1. chalcopyrite copper gallium disulfide [I-42d], Ga(i) defect: r2SCAN with HSE06 band edges zero-phonon line for hole capture in charge state -1 1.37 eV, Franck–Condon shift for hole capture at charge -1 0.39 eV, average vibrational quantum for hole capture by a center of charge -1 17 meV, lower-bound estimate of the Huang–Rhys parameter S for hole trapping in charge state -1 22.7, classical energy barrier for hole capture by multiphonon emission at charge -1 0.62 eV, emission peak energy for radiative hole capture in charge state -1 0.98 eV